DFT results

r2SCAN+rVV10 run on Ni3CoTe8 in C2/m finished: energy above hull = 0.0 meV/atom, cohesive energy = 3.55 eV/atom, states at Fermi level = 0.43 per eV per atom, unenhanced Sommerfeld coefficient = 12.2 mJ/(mol K²), density = 7.65 g/cm³, formation energy with spin-orbit coupling = -0.233 eV/atom
r2SCAN meta-GGA run on In₃La₉O₂ in P-3m1 finished: energy above hull = 59 meV/atom, cohesive energy = 4.64 eV/atom, states at Fermi level = 0.69 per eV per atom, unenhanced Sommerfeld coefficient = 22.7 mJ/(mol K²), density = 6.70 g/cm³
r2SCAN meta-GGA run on GaRh₄Sc₂Ge in P4/mmm finished: energy above hull = 24 meV/atom, cohesive energy = 5.53 eV/atom, states at Fermi level = 0.56 per eV per atom, unenhanced Sommerfeld coefficient = 10.64 mJ/(mol K²), density = 9.02 g/cm³
r2SCAN meta-GGA run on CrPd₂Se₄ in P4₁22 finished: energy above hull = 43 meV/atom, cohesive energy = 3.61 eV/atom, states at Fermi level = 0.38 per eV per atom, unenhanced Sommerfeld coefficient = 6.23 mJ/(mol K²), density = 6.64 g/cm³